V$_{4}$InTe$_{8}$ (space group F$\bar{4}$3m) / r2SCAN+rVV10 / closest V–Te contact distance: 2.68 angstrom / closest In–Te contact distance: 2.74 angstrom
Al$_{4}$NiCa$_{2}$Ge$_{2}$ (space group I4/mmm) / DFT (r2SCAN) / closest Ni–Al contact distance: 2.45 angstrom / closest Al–Ge contact distance: 2.70 angstrom / closest Ca–Ge contact distance: 3.00 angstrom
Co$_{3}$Ag$_{2}$F$_{8}$ (space group C2/m) / r2SCAN+U / closest Co–F contact distance: 2.01 angstrom / closest Ag–F contact distance: 2.32 angstrom
Y9Mg3C2 (space group P-3m1) / DFT (r2SCAN) / closest Y–C contact distance: 2.40 angstrom / closest Y–Mg contact distance: 3.53 angstrom
Ga$_{3}$Ru$_{6}$Mn$_{6}$Ge (space group R$\bar{3}$m) / DFT (r2SCAN) / closest Ru–Ga contact distance: 2.56 angstrom / nearest-neighbour spacing d(Mn–Mn): 2.57 angstrom / closest Mn–Ru contact distance: 2.57 angstrom / closest Ru–Ge contact distance: 2.59 angstrom / closest Mn–Ga contact distance: 2.60 angstrom
GaLiCl$_{3}$ (space group Pnma) / DFT (r2SCAN) / closest Ga–Cl contact distance: 2.24 angstrom / closest Li–Cl contact distance: 2.53 angstrom
C14H15BrO4S (space group P-1) / r2SCAN+rVV10 / closest C–H contact distance: 1.08 angstrom / closest C–O contact distance: 1.21 angstrom / nearest-neighbour spacing d(C–C): 1.36 angstrom / closest O–S contact distance: 1.50 angstrom / closest C–Br contact distance: 1.91 angstrom
Ra2CuO2Br (space group R-3m) / r2SCAN+rVV10 / closest Cu–O contact distance: 1.78 angstrom / closest Ra–O contact distance: 2.65 angstrom / closest Ra–Br contact distance: 3.53 angstrom
Ag$_{9}$Pd$_{4}$Sc$_{11}$ (space group Cmmm) / DFT (r2SCAN) / closest Sc–Pd contact distance: 2.68 angstrom / closest Pd–Ag contact distance: 2.85 angstrom / closest Sc–Ag contact distance: 2.90 angstrom
CdRb$_{2}$O$_{2}$ (space group Pbcn) / DFT (r2SCAN) / closest Cd–O contact distance: 2.19 angstrom / closest Rb–O contact distance: 2.78 angstrom
Ga$_{2}$TiSc (space group P4/mmm) / DFT (r2SCAN) / nearest-neighbour spacing d(Ga–Ga): 2.89 angstrom / closest Sc–Ti contact distance: 2.89 angstrom
CsMg3ZnP3 (space group Pmm2) / DFT (r2SCAN) / closest Zn–P contact distance: 2.41 angstrom / closest Mg–P contact distance: 2.50 angstrom / closest Cs–P contact distance: 3.85 angstrom
Mn$_{2}$BiKCl$_{8}$ (space group P$\bar{1}$) / r2SCAN+U+rVV10 / closest Mn–Cl contact distance: 2.44 angstrom / closest Bi–Cl contact distance: 2.70 angstrom / closest K–Cl contact distance: 2.97 angstrom
Ca8Pt2Au (space group Cm) / DFT (r2SCAN) / closest Ca–Pt contact distance: 2.89 angstrom / closest Ca–Au contact distance: 3.10 angstrom
MgCu$_{2}$Rb$_{3}$Cl$_{9}$ (space group P$\bar{3}$m1) / DFT (r2SCAN) / closest Cu–Cl contact distance: 2.43 angstrom / closest Mg–Cl contact distance: 2.50 angstrom / closest Rb–Cl contact distance: 3.46 angstrom
Pd$_{5}$Rh$_{4}$V$_{4}$ (space group I4/m) / DFT (r2SCAN) / closest V–Rh contact distance: 2.53 angstrom / closest V–Pd contact distance: 2.59 angstrom / nearest-neighbour spacing d(Pd–Pd): 2.72 angstrom
WY$_{3}$O$_{7}$ (space group Cmcm) / r2SCAN+U / closest W–O contact distance: 1.96 angstrom / closest Y–O contact distance: 2.20 angstrom
Rb2PbI2Br2 (space group I4/mmm) / r2SCAN+rVV10 / closest Pb–Br contact distance: 2.91 angstrom / closest Pb–I contact distance: 3.18 angstrom / closest Rb–I contact distance: 3.59 angstrom
AlGa$_{2}$Ag$_{4}$ (space group P$\bar{1}$) / DFT (r2SCAN) / nearest-neighbour spacing d(Ag–Ag): 2.78 angstrom / closest Ag–Al contact distance: 2.79 angstrom / closest Ag–Ga contact distance: 2.80 angstrom
ZnAuSrBa (space group F$\bar{4}$3m) / DFT (r2SCAN) / closest Ba–Au contact distance: 3.41 angstrom / closest Ba–Zn contact distance: 3.41 angstrom / closest Sr–Au contact distance: 3.41 angstrom
Cu$_{2}$AgTeSe (space group P2$_{1}$/m) / DFT (r2SCAN) / closest Cu–Se contact distance: 2.44 angstrom / closest Cu–Te contact distance: 2.62 angstrom / closest Ag–Cu contact distance: 2.76 angstrom
CuSbTeO$_{6}$ (space group P$\bar{3}$1c) / r2SCAN+U / closest Te–O contact distance: 1.95 angstrom / closest Sb–O contact distance: 2.00 angstrom / closest Cu–O contact distance: 2.30 angstrom
HfSbH (space group P$\bar{6}$m2) / DFT (r2SCAN) / closest Hf–H contact distance: 2.17 angstrom / closest Hf–Sb contact distance: 2.92 angstrom
La$_{4}$PTeSe$_{2}$ (space group P2/m) / r2SCAN+rVV10 / closest La–P contact distance: 2.98 angstrom / closest La–Se contact distance: 2.99 angstrom / closest La–Te contact distance: 3.18 angstrom